DFT results

cubic plutonium telluride (PuTe) (Fm-3m)
functional: r2SCAN+rVV10
plutonium 6d density of states at the Fermi energy per eV per plutonium atom: 0.30
plutonium 5f density of states at the Fermi energy per eV per plutonium atom: 1.71
tellurium 5s density of states at the Fermi energy per eV per tellurium atom: 0.003
tellurium 5p density of states at the Fermi energy per eV per tellurium atom: 0.13

TiNbMnRh (P4mm)
functional: DFT (r2SCAN)
maximum spin moment within an atomic sphere: 3.18 μB

triclinic LuMoO4Br (P-1)
functional: hybrid DFT (HSE06)
theoretical band gap Eg: 3.02 eV

cubic potassium hexachlorotantalate(IV) (K2TaCl6) (Fm-3m)
functional: r2SCAN+rVV10
width of the fully spin-polarized energy window below the VBM: 3.09 eV
opposite-spin CBM relative to the overall CBM: 0.41 eV